Calculated properties

formula  symmetry  system  functional  result
Nb₅Ga  P2/m  +1.5% [100] uniaxial strain  r2SCAN+D3(BJ)  V/N 17.3 Å³/atom
Y4NiMn3O12  P-1  -  r2SCAN+U  m*_h (5° off [11̄0]) 0.62 mₑ; valence-band hole effective mass at an angle of 11° to the reciprocal axis c* 1.8 mₑ; m*_h (12° off [110]) 3.4 mₑ